Ca₂Na₂O₅Th (C2/m, no. 12) by r2SCAN -> cell volume 574.8 Å³, number of formula units Z 4
AlCo (P2₁3, no. 198) by r2SCAN -> cell volume V (Z = 4) 96.08 Å³, volume per atom 12.01 Å³
Y6ZnSe5 (C2/m) by PET-MAD-S 1.6 (machine-learned potential) -> volume of the unit cell 588.2 Å³, number of formula units Z 2
AsRbS₂ (Cc, no. 9) by rev-vdW-DF2 -> unit cell volume (16 atoms) 497.1 Å³
HfMo₂Nb (P4/mmm, no. 123) by r2SCAN -> cell volume 69.56 Å³, number of atoms in the cell 4
cubic CaTiO3 (Pm-3m) by rigid-ion Morse (force field) -> volume of the conventional unit cell (5 atoms) 56.97 Å³
Cs2Na2SeTe (P4mm) by mBEEF -> conventional cell volume 224.8 Å³, number of formula units Z 1
Sc2FeNiO6 (P21/c) by PBE+U -> cell volume V 208.2 Å³, number of formula units Z 2, volume per atom 10.41 Å³
FeGe₂Mn (P2₁, no. 4) by r2SCAN -> unit cell volume 108.8 Å³, number of formula units Z 2, volume per atom 13.60 Å³
Zr6RuS (P-1) by r2SCAN -> unit cell volume (Z = 1) 168.5 Å³
Cl₅Cs₂Sc (P4/mmm, no. 123) by PBEsol -> volume of the unit cell 272.7 Å³, number of formula units Z 1
CaO₆PbSn₂ (Amm2, no. 38) by MACE-MPA-0 (machine-learned potential) -> unit cell volume 280.0 Å³, number of atoms in the cell 20
Ag₂PdPt₅ (Immm, no. 71) by EAM (force field) -> conventional cell volume 240.2 Å³, number of atoms in the cell 16
ordered Al₀.₅Ga₀.₅ (P6̄m2, no. 187) by r2SCAN -> unit-cell volume (2 atoms) 33.29 Å³
NiAs-type AsCo by PET-OMat-S (machine-learned potential) -> unit cell volume 55.56 Å³, number of formula units Z 2
VI3 (P42/m) by r²SCAN+U+rVV10 -> volume of the unit cell 592.3 Å³, number of atoms in the cell 16
CoH₆Sc (F4̄3m, no. 216) by r2SCAN -> volume of the unit cell 241.0 Å³, number of atoms in the cell 32
FeSi3P5 (P1) by r²SCAN+rVV10 -> cell volume V 564.1 Å³, number of atoms in the cell 36
Ag₃Si (Pmm2, no. 25) by PBEsol -> conventional cell volume 64.64 Å³, number of formula units Z 1, volume per atom 16.16 Å³
HgSe₂Sn (R3m, no. 160) by r²SCAN+rVV10 -> unit-cell volume (hexagonal axes, 12 atoms) 358.3 Å³
CaRb₃Se₇Y₃ (R3m, no. 160) by r²SCAN+rVV10 -> conventional cell volume (hexagonal axes) 1250 Å³, number of formula units Z 3
Mg₁₅PtS₁₆ (Im3̄m, no. 229) by r²SCANh -> unit cell volume 1124 Å³, number of atoms in the cell 64
Cd₂Hg₃S₃Se₂ (Imm2, no. 44) by PET-MAD-S 1.6 (machine-learned potential) -> cell volume 544.5 Å³, number of atoms in the cell 20
Pt₅Zr (Cmmm, no. 65) by r2SCAN -> unit cell volume (12 atoms) 192.0 Å³